Task: estimate the SevenNet-l3i5 (machine-learned potential) result for F4MgRbTl in I4mm, no. 107.
Answer: unit cell volume (Z = 2) 241.3 Å³ and volume per atom 17.24 Å³

Q: What does SCAN give for TeZr in Fm-3m, no. 225?
A: The unit cell volume (Z = 4) is 199.9 Å³.

Q: What does r2SCAN give for K2LiNaSe2 in P-4m2, no. 115?
A: The unit cell volume is 160.5 Å³ and the number of formula units Z is 1.

Task: estimate the r2SCAN result for Mo2Nb6Pt3W in Immm, no. 71.
Answer: unit cell volume 402.1 Å³, number of formula units Z 2 and volume per atom 16.75 Å³

Task: estimate the PBE result for Al8Ti3 in C2/m, no. 12.
Answer: unit cell volume (22 atoms) 353.7 Å³ and volume per atom 16.08 Å³

Q: What does WC give for Al2NP in R3m, no. 160?
A: The unit cell volume (hexagonal axes) is 180.3 Å³, the number of atoms in the cell is 12 and the volume per atom is 15.03 Å³.

Q: What does PBEsol give for N14Re7Zr2 in C222_1, no. 20?
A: The unit cell volume (92 atoms) is 1048 Å³.

Q: What does r2SCAN+rVV10 give for MnNb8 in I4/mmm, no. 139?
A: The unit cell volume is 306.3 Å³, the number of formula units Z is 2 and the volume per atom is 17.02 Å³.

Q: What does PET-MAD-S 1.6 (machine-learned potential) give for Pt6GeGaSi in P-6?
A: The unit cell volume is 135.8 Å³, the number of atoms in the cell is 9 and the volume per atom is 15.09 Å³.

Q: What does r2SCAN give for B4Fe4Ga in Immm, no. 71?
A: The unit cell volume (Z = 2) is 156.4 Å³ and the volume per atom is 8.690 Å³.

Q: What does SCAN+rVV10 give for AsSnTe2Ti2 in P-4m2, no. 115?
A: The unit cell volume (6 atoms) is 125.2 Å³.

Task: estimate the rev-vdW-DF2 result for CuSr in R-3m, no. 166.
Answer: unit cell volume (hexagonal axes, 12 atoms) 366.5 Å³

Task: estimate the r2SCAN result for AsCsLi4PRb in Pmm2, no. 25.
Answer: unit cell volume 201.8 Å³ and number of formula units Z 1

Q: What does HSE12 give for In3Al4P4Sb3 in R3m?
A: The unit cell volume (hexagonal axes) is 1093 Å³, the number of atoms in the cell is 42 and the volume per atom is 26.01 Å³.

Task: estimate the SOGGA result for BaMoO6W in P312, no. 149.
Answer: unit cell volume 136.0 Å³, number of atoms in the cell 9 and volume per atom 15.11 Å³

Q: What does EAM (force field) give for PtCu3 in Pmmm (remark: doubtful: it relaxed to a cell whose proportions differ from the given one's by over 8%)?
A: The unit cell volume is 47.59 Å³, the number of formula units Z is 1 and the volume per atom is 11.90 Å³.

Q: What does r2SCAN give for Ti4NbNi in P4/mmm?
A: The unit cell volume is 96.36 Å³ and the number of formula units Z is 1.

Task: estimate the r2SCAN result for InO12Rh4Y3 in Pm, no. 6.
Answer: unit cell volume 226.2 Å³, number of atoms in the cell 20 and volume per atom 11.31 Å³

Q: What does r2SCAN give for BaPt3Sb3Sr2 in R32, no. 155?
A: The unit cell volume (hexagonal axes) is 756.9 Å³ and the number of atoms in the cell is 27.

Q: What does SevenNet-0 (machine-learned potential) give for cubic N4Si3?
A: The unit cell volume (56 atoms) is 472.8 Å³ and the volume per atom is 8.443 Å³.

Task: estimate the r2SCAN result for Cs2CdBr in Cmcm (remark: doubtful: two programs disagree under PBEsol).
Answer: unit cell volume (Z = 4) 841.1 Å³

Task: estimate the PBEsol result for GeHf2N8Sn3 in Pm, no. 6.
Answer: unit cell volume 223.9 Å³, number of atoms in the cell 14 and volume per atom 15.99 Å³

Task: estimate the r2SCAN result for Fe7MoSi8Y4 in C2, no. 5.
Answer: unit cell volume 634.8 Å³ and number of formula units Z 2

Q: What does EAM (force field) give for Al7Ni in P-6m2, no. 187 (remark: doubtful: it relaxed to a cell whose proportions differ from the given one's by over 8%)?
A: The unit cell volume is 125.1 Å³ and the number of atoms in the cell is 8.